Q: What does r2SCAN give for monoclinic Mg5CdO6 (#12)?
A: The m*_DOS,e is 0.34 m0, the hole density-of-states effective mass is 1.73 m0, the smallest splitting between the lowest and next conduction bands near the conduction band minimum is 3.53 eV, the minimum directional electron effective mass is 0.35 m0, the electron effective mass in the heaviest direction is 0.35 m0 and the abs(E_c↑ − E_c↓) is 0.00 eV.

Task: estimate the r2SCAN+U+rVV10, without spin-orbit coupling, at 300 K result for Ba2TiOF6 (C2/m).
Answer: m*_DOS,e 12.82 m0 and hole density-of-states effective mass 35.39 m0